Simulation summary

We ran LDA on In3AlAs2SbP in Cm and found that its cell volume V is 430.5 Å³, its number of formula units Z is 2 and its volume per atom is 26.91 Å³.
We ran r²SCAN on ZnMg₃O₄ in P4/mmm, tetragonal and found that its unit cell volume is 75.52 Å³ and its number of formula units Z is 1.
We ran PBEsol on VTiC₂ in P4̄m2, tetragonal and found that its unit cell volume (4 atoms) is 47.71 Å³.
We ran PBE on SnGeSi₆ in R3m, rhombohedral and found that its cell volume V (hexagonal axes) is 539.1 Å³ and its number of formula units Z is 3.
When CO₂ in P4₂/mnm, tetragonal is calculated with optB86b-vdW, the unit cell volume is 84.16 Å³ and the number of formula units Z is 2.
When NaSiSe₂ in P1̄, triclinic is calculated with r2SCAN+rVV10, the cell volume V (24 atoms) is 620.2 Å³.
When LaOCl in R-3m is calculated with r²SCAN, the volume of the conventional unit cell (hexagonal axes) is 422.5 Å³ and the number of atoms in the cell is 18.
We ran PBEsol on orthorhombic ZrSrO₃ in Pnma, orthorhombic and found that its unit cell volume is 273.4 Å³, its number of atoms in the cell is 20 and its volume per atom is 13.67 Å³.